Simulation summary

- SrLaMgTaO6 (Pc), (010) surface, ending in 2 O over SrMgTaO, from the bulk band edges: DFT (r2SCAN) surface EA 2.05 eV
- HfN<sub>2</sub>Zn(11-20) slab (R-3m, no. 166), 13.2-Å-thick slab: EV93 surface EA 2.08 eV
- N<sub>3</sub>WY(110) slab (C2/c, no. 15), outermost layer half a plane of N, subsurface Y, from the bulk band edges: DFT (r2SCAN) surface EA 3.30 eV
- Mg<sub>3</sub>NiO<sub>4</sub>(310) slab (Pm-3m, no. 221), outermost layer NiO (out of MgNiO<sub>2</sub>), subsurface half a plane of Mg<sub>2</sub>O<sub>2</sub> and MgNiO<sub>2</sub>, from the bulk band edges: hybrid DFT (HSE06) surface EA 1.11 eV
- La<sub>4</sub>N<sub>2</sub>O<sub>3</sub>(010) slab (C2/m, no. 12), 5.5-Å-thick slab: HSE12 surface EA 1.57 eV
- F<sub>2</sub>MnSr<sub>2</sub>Te<sub>2</sub>(201) slab (P-4m2, no. 115), outermost layer Sr, subsurface half a plane of F and Te, from the bulk band edges: DFT (r2SCAN) surface EA 0.92 eV
- palladium selenate(021) slab (C2/c, no. 15), outermost layer O, subsurface half a plane of Pd and Se, from the bulk band edges: hybrid DFT (HSE06) surface EA 4.85 eV
- perovskite yttrium chromite(001) slab, outermost layer O, subsurface 2 O and Y, from the bulk band edges: r2SCAN+U surface EA 1.88 eV
- Ba<sub>2</sub>NbO<sub>6</sub>Tb(100) slab (I4/m, no. 87), outermost layer O, subsurface O and Ba<sub>2</sub>TbNbO<sub>2</sub>, from the bulk band edges: DFT (r2SCAN) (remark: 4f levels left out) surface EA 2.50 eV
- PRhS(001) slab (Pca2<sub>1</sub>, no. 29), outermost layer P, subsurface Rh, from the bulk band edges: DFT (r2SCAN) surface EA 4.51 eV
- AsBSi<sub>2</sub>(101) slab (I-42d, no. 122), outermost layer Si, subsurface As, from the bulk band edges: hybrid DFT (HSE06) surface EA 4.30 eV
- Ag2GaAlTe4 (I-4), (101) surface, ending in Ag over Te, Ag, Te and Al, from the bulk band edges: hybrid DFT (HSE06) surface EA 3.78 eV